V₆O₁₃ [C2/m]
functional: r2SCAN+U
spin polarization of the current: 100 %